r2SCAN+rVV10 run on K2MgThTe4 (space group P2/m) finished: unit-cell volume (8 atoms) = 281.1 Å³, volume per atom = 35.14 Å³
PBE+U run on Cd4Mn7CoO16 (space group P-4m2) finished: unit-cell volume (28 atoms) = 342.7 Å³, volume per atom = 12.24 Å³
mBEEF run on CsKMg2As2 (space group P4mm) finished: unit-cell volume = 179.3 Å³, number of formula units Z = 1
PBE run on FeVMoO7 (space group P2/m) finished: unit-cell volume (Z = 2) = 667.8 Å³
PBEsol+D3 run on Ba3GeO (space group Pm-3m) finished: unit-cell volume = 149.2 Å³, number of atoms in the cell = 5
PBEsol run on TiTa2AlC2 (space group P6_3/mmc) finished: unit-cell volume = 152.8 Å³, number of atoms in the cell = 12, volume per atom = 12.73 Å³
r2SCAN run on B2 HoRh finished: unit-cell volume (2 atoms) = 38.66 Å³, volume per atom = 19.33 Å³
r2SCAN run on Na4Sn2P2Cl3 (space group R-3m) finished: unit-cell volume (hexagonal axes, Z = 3) = 756.4 Å³, volume per atom = 22.92 Å³
PET-OMat-S (machine-learned potential) run on MoC (space group P2_1/m) finished: unit-cell volume (Z = 2) = 45.18 Å³, volume per atom = 11.29 Å³
PET-MAD-S 1.6+D3(BJ) (machine-learned potential) run on GeSSe (space group P3m1) finished: unit-cell volume = 63.59 Å³, number of atoms in the cell = 3
optB86b-vdW run on PbTe2 (space group R-3m) finished: unit-cell volume (hexagonal axes) = 296.4 Å³, number of atoms in the cell = 9
PBE run on TbBe2H2 (space group P-3m1) finished: unit-cell volume (Z = 1) = 52.35 Å³, volume per atom = 10.47 Å³
r2SCAN run on Sr5Sn2Bi (space group I4/mcm) finished: unit-cell volume (Z = 4) = 1207 Å³
PET-OMat-S (machine-learned potential) run on MnGa2SbO8 (space group Cmmm) finished: unit-cell volume = 258.1 Å³, number of formula units Z = 2
PET-OMat-S (machine-learned potential) run on KIrMnAs2 (space group I-4m2) finished: unit-cell volume = 216.4 Å³, number of formula units Z = 2
HSE06 run on AgInW2O8 (space group P2/c) finished: unit-cell volume (Z = 2) = 306.5 Å³